DFT results

CdZnSe2 (space group R3m) by PBEsol → volume of the unit cell (hexagonal axes) 302.0 Å³, number of atoms in the cell 12
Tl2MgBr2Cl2 (space group I4/mmm) by r²SCAN+rVV10 → volume of the unit cell 399.7 Å³, number of formula units Z 2
scheelite-type silver perrhenate by r²SCAN → volume of the unit cell (Z = 4) 332.5 Å³
MnFeCo2 (space group Fm-3m) by r²SCAN → volume of the unit cell 183.7 Å³, number of atoms in the cell 16